compound & symmetry & method & result \\
\hline
Ba$_3$AlSnF$_5$ & R3m, rhombohedral & r2SCAN & conventional cell volume (hexagonal axes, 30 atoms) 668.1 Å³; volume per atom 22.27 Å³ \\
AuInI$_4$ & I-4, tetragonal & MACE-MPA-0 (machine-learned potential) & conventional cell volume (12 atoms) 560.2 Å³ \\
Li$_2$HgSiS$_2$Se$_2$ & Aem2, orthorhombic & r2SCAN & conventional cell volume (Z = 4) 723.4 Å³; volume per atom 22.61 Å³ \\
W$_2$MoPt & Pmmm, orthorhombic & r2SCAN & conventional cell volume 62.71 Å³; number of formula units Z 1; volume per atom 15.68 Å³ \\
Pt$_6$AgZn & P4/mmm, tetragonal & r2SCAN & conventional cell volume 121.6 Å³; number of atoms in the cell 8 \\
TlGdTe2 & R-3m & r2SCAN & conventional cell volume (hexagonal axes, Z = 3) 426.2 Å³ \\
Ti$_8$Mo & P-62m, hexagonal & r2SCAN & conventional cell volume (9 atoms) 151.2 Å³ \\
cubic K$_2$SnCl$_6$ & - & PBEsol & conventional cell volume 976.2 Å³; number of atoms in the cell 36 \\
SrHgZn2F8 & I-4 & r2SCAN & conventional cell volume (Z = 2) 328.6 Å³ \\
AgCd2BO4 & I-42m & r2SCAN & conventional cell volume 199.2 Å³; number of atoms in the cell 16; volume per atom 12.45 Å³ \\
CrAl$_3$ & I4/mmm, tetragonal & LDA & conventional cell volume 109.9 Å³; number of formula units Z 2 \\
CoV & Pm-3m, cubic & PBEsol & conventional cell volume (Z = 1) 23.31 Å³ \\
Ta$_3$In$_2$C$_2$ & P-3m1, trigonal & r2SCAN & conventional cell volume (14 atoms) 218.3 Å³; volume per atom 15.59 Å³ \\
Cr$_2$N & P-31m, trigonal & PBE0 & conventional cell volume 98.82 Å³; number of formula units Z 3 \\
CrThN$_2$ & P4/mmm, tetragonal & r2SCAN & conventional cell volume (4 atoms) 52.64 Å³ \\
BaSc$_2$NbO$_6$ & R32, rhombohedral & MACE-MPA-0 (machine-learned potential) & conventional cell volume (hexagonal axes) 414.1 Å³; number of formula units Z 3 \\
Pt$_8$CuAg$_{13}$Au$_2$ & Cm, monoclinic & r2SCAN & conventional cell volume 782.9 Å³; number of atoms in the cell 48 \\
Sr$_2$CeO$_4$ & Pbam, orthorhombic & r2SCAN & conventional cell volume 228.8 Å³; number of formula units Z 2 \\
RhPt$_3$ & I4/mmm, tetragonal & PBEsol & conventional cell volume (Z = 2) 117.2 Å³; volume per atom 14.65 Å³ \\
Zr$_3$SnN & Cmcm, orthorhombic & r²SCAN+rVV10 & conventional cell volume (20 atoms) 364.1 Å³ \\
Hf8In4N5 & P-3m1 & r2SCAN & conventional cell volume (17 atoms) 272.7 Å³ \\
Ca$_4$Au$_6$In$_2$Al$_7$Ga & I-42m, tetragonal & r2SCAN & conventional cell volume 830.2 Å³; number of formula units Z 2 \\
Ca$_2$SnS$_3$ & Immm, orthorhombic & PET-OMAD-S (machine-learned potential) & conventional cell volume (12 atoms) 276.1 Å³ \\
TiCoAl & I4mm & r²SCAN+rVV10 & conventional cell volume (6 atoms) 79.88 Å³ \\
BaIn4Se7 & Pmn21 & r²SCAN+rVV10 & conventional cell volume (Z = 2) 712.8 Å³ \\
Mn$_3$Fe$_4$Co & R-3m, rhombohedral & r2SCAN & conventional cell volume (hexagonal axes, 24 atoms) 310.3 Å³ \\
CdZn$_4$SSe$_4$ & Imm2, orthorhombic & PET-MAD-S 1.6+D3(BJ) (machine-learned potential) & conventional cell volume 455.7 Å³; number of formula units Z 2; volume per atom 22.79 Å³ \\
PdSe & P42/mbc & rVV10 & conventional cell volume (Z = 24) 1015 Å³ \\
Sn$_5$C$_4$O & R-3m, rhombohedral & MACE-MPA-0 (machine-learned potential) & conventional cell volume (hexagonal axes, 30 atoms) 415.9 Å³ \\
IrO2 & P42/mnm & r2SCAN & conventional cell volume (6 atoms) 63.66 Å³ \\
IrCoNi$_2$Si$_8$ & Cm, monoclinic & PBE & conventional cell volume (Z = 2) 330.2 Å³ \\
Sr$_3$Ag$_4$Ga$_4$ & Immm, orthorhombic & r2SCAN & conventional cell volume (Z = 2) 533.7 Å³ \\